Computed values

| Crystal | Space group | Method | Result |
|---|---|---|---|
| CaPt7Sb2P2 | I4/mmm | r²SCAN | elastic constant (C11) 197 GPa; elastic constant (C12) 140 GPa; elastic constant (C13) 92.2 GPa; elastic constant (C33) 243 GPa; elastic constant (C44) 39.4 GPa; elastic constant (C66) 93.2 GPa |
| Sr3Cu2Ge4 | C2/m | r²SCAN | elastic constant (C46) -5.4 GPa |